DFT results

According to r2SCAN+U+rVV10 shifted to the HSE06 gap, Rb2NiAuBr6 in I4/mmm has a refractive index at 589 nm (across c) of 2.70 and a refractive index at 589 nm (along c) of 2.27. At the r2SCAN shifted to the HSE06 gap level, Ba2Ca(BO3)2 in C2/m shows a refractive index at 589 nm (at 17° from c) of 1.73, a refractive index at 589 nm (along b) of 1.80 and a refractive index at 589 nm (at 12° from a) of 1.82. According to r2SCAN+rVV10 shifted to the HSE06 gap, Rb2N2Te in C2/c has a refractive index at 589 nm (along b) of 2.26, a refractive index at 589 nm (at 35° from a) of 2.26 and a refractive index at 589 nm (at 54° from c) of 2.27. At the r2SCAN+rVV10 shifted to the HSE06 gap level, CdTbFrSe3 in Cmcm, no. 63 shows a refractive index at 589 nm (along a) of 2.51, a refractive index at 589 nm (along b) of 2.38 and a refractive index at 589 nm (along c) of 2.54. According to r2SCAN shifted to the HSE06 gap, Cr10BaS16 in P-1, no. 2 has a refractive index at 589 nm (at 11° from b) of 3.34, a refractive index at 589 nm (nearly perpendicular to the ab plane) of 3.45 and a refractive index at 589 nm (along a) of 3.63. At the r2SCAN shifted to the HSE06 gap level, Rb2Pu3O14Te2 in P-1, no. 2 shows a refractive index at 589 nm (at 5° from c) of 1.94, a refractive index at 589 nm (at 31° from b) of 2.00 and a refractive index at 589 nm (at 15° from a) of 2.10. According to r2SCAN+rVV10 shifted to the HSE06 gap, K2NpSe3 in C2/m has a refractive index at 589 nm (perpendicular to the ab plane) of 2.28, a refractive index at 589 nm (along b) of 2.50 and a refractive index at 589 nm (along a) of 2.52. According to r2SCAN+U shifted to the HSE06 gap, RhCoKF6 in P312, no. 149 has a refractive index at 589 nm (across c) of 1.55 and a refractive index at 589 nm (along c) of 1.50.